DFT results

Q: What does r2SCAN meta-GGA give for Co1 Ge13 P1 Si17 (Pm)?
A: The nearest neighbours (Co–P) is 2.15 Å, the nearest neighbours (Co–Si) is 2.19 Å, the nearest neighbours (Si–P) is 2.29 Å, the nearest neighbours (Si–Si) is 2.34 Å, the nearest neighbours (Ge–P) is 2.38 Å and the nearest neighbours (Ge–Si) is 2.38 Å.

Q: What does r2SCAN meta-GGA give for Al10 Ba3 Ge1 O20 (C2/m)?
A: The nearest neighbours (Al–O) is 1.74 Å, the nearest neighbours (Ge–O) is 1.86 Å and the nearest neighbours (Ba–O) is 2.59 Å.

Q: What does r2SCAN meta-GGA give for TbOs2 (P63/mmc)?
A: The nearest neighbours (Os–Os) is 2.57 Å and the nearest neighbours (Tb–Os) is 3.10 Å.

Task: estimate the r2SCAN meta-GGA result for lithium titanium sulfide (LiTi4S8) (C2/m).
Answer: nearest neighbours (Ti–S) 2.40 Å and nearest neighbours (Li–S) 2.58 Å

Q: What does r2SCAN meta-GGA give for Cs2 F4 O1 Te1 (Cmcm)?
A: The nearest neighbours (Te–O) is 1.80 Å, the nearest neighbours (Te–F) is 2.08 Å and the nearest neighbours (Cs–F) is 2.94 Å.

Task: estimate the r2SCAN meta-GGA result for CoPtSn4 intermetallic (P4/mmm).
Answer: nearest neighbours (Co–Sn) 2.69 Å and nearest neighbours (Pt–Sn) 2.78 Å

Q: What does r2SCAN+U give for quadruple perovskite TmCu3Fe4O12 (Im-3)?
A: The nearest neighbours (Cu–O) is 1.86 Å, the nearest neighbours (Fe–O) is 1.99 Å and the nearest neighbours (Tm–O) is 2.56 Å.

Task: estimate the r2SCAN meta-GGA result for Ti4ZnPN2 (P-6m2).
Answer: nearest neighbours (Ti–N) 2.07 Å, nearest neighbours (Ti–P) 2.47 Å and nearest neighbours (Ti–Zn) 2.81 Å

Q: What does r2SCAN meta-GGA give for lanthanum manganese iridium germanide (La2MnIr3Ge4) (P-4m2)?
A: The nearest neighbours (Ir–Ge) is 2.49 Å, the nearest neighbours (Mn–Ge) is 2.57 Å and the nearest neighbours (La–Ir) is 3.27 Å.

Task: estimate the r2SCAN+rVV10 result for In2ZrBr2Cl4 (C2/m).
Answer: nearest neighbours (Zr–Cl) 2.46 Å, nearest neighbours (Zr–Br) 2.64 Å and nearest neighbours (In–Cl) 3.27 Å

Q: What does r2SCAN meta-GGA give for yttrium scandium silicide (Y2Sc3Si4) (P2_1/c)?
A: The nearest neighbours (Si–Si) is 2.53 Å, the nearest neighbours (Sc–Si) is 2.72 Å and the nearest neighbours (Y–Si) is 2.93 Å.

Task: estimate the r2SCAN+rVV10 result for La2Y2CBi2 (I4/mmm).
Answer: nearest neighbours (Y–C) 2.43 Å, nearest neighbours (La–C) 2.70 Å and nearest neighbours (Y–Bi) 3.33 Å